First-principles data

ZnAlNO (Pmc21) / r²SCAN / cell volume V (8 atoms): 88.37 Å³
CsAg3TiS4 (cesium silver titanium sulfide) (P-43m) / r²SCAN+rVV10 / volume of the conventional unit cell: 248.0 Å³ / number of formula units Z: 1
KAsSe2 (Cc) / PBE+D3 / unit cell volume (32 atoms): 955.2 Å³ / volume per atom: 29.85 Å³
Sr2CaGa2As4 (strontium calcium gallium arsenide) (C2/m) / r²SCAN / unit cell volume: 456.2 Å³ / number of formula units Z: 2
Na2Zn2AsP (P-4m2) / PBEsol / conventional cell volume: 116.0 Å³ / number of formula units Z: 1 / volume per atom: 19.33 Å³
CsSmGeSe4 (P212121) / revPBE / unit-cell volume: 983.4 Å³ / number of atoms in the cell: 28
MgMn(HF2)2F2 (P21/c) / r²SCAN+U / conventional cell volume (20 atoms): 235.4 Å³
Hf2ZrW2C5 (hafnium zirconium tungsten carbide) (R-3m) / r²SCAN / unit cell volume (hexagonal axes): 345.3 Å³ / number of formula units Z: 3
Ruddlesden–Popper Cs3Cd2Cl7 / r²SCAN / conventional cell volume (24 atoms): 763.7 Å³ / volume per atom: 31.82 Å³
K2CdSiSe4 (I-4) / PET-OMat-S+D3(BJ) (machine-learned potential) / conventional cell volume: 465.9 Å³ / number of atoms in the cell: 16
Ti3NiPd2Ge3 (titanium nickel palladium germanide) (Amm2) / r²SCAN+rVV10 / unit cell volume (Z = 2): 266.2 Å³
Mg2Sn2GeO8 (C2/m) / rigid-ion Morse (force field) / unit cell volume (26 atoms): 307.4 Å³